With r2SCAN+DMFT at 600 K, paramagnetic, we obtain for MgTi2O4 [#160] (double counting: following, bands: r2scan, kelvin: 600) a DMFT-calculated electronic gap of the paramagnet of 0.0 eV, a maximum persistent local moment μ_loc (one Cartesian component, paramagnetic DMFT) of 0.49 Bohr magnetons and a largest instantaneous local magnetic moment along one axis from DMFT of 1.34 Bohr magnetons. Calculations on Pt2NiAl [#225] with DFT-r2SCAN yield a DOS at the Fermi level of 0.73 per eV per atom.